## amorphous Fe₀.₆₉Co₀.₀₇P₀.₂₄
r2SCAN results
remark: a learned potential made the glass; this method failed its lab check
vibrational thermal conductivity at 300 K: 0.83 W/(m K)